Computed values

Crystal; Symmetry; Functional; Largest effective transverse piezoelectric coefficient of a clamped film [C/m²]; max. energy harvesting FoM [GPa]
monoclinic AgInSeS; #9; r2SCAN+rVV10 and r2SCAN; 0.46; 2.2